orthorhombic Hg8 Mg3 Sr3 (space group Immm) by DFT-r2SCAN => volume of the unit cell (28 atoms) 727.7 Å³, volume per atom 25.99 Å³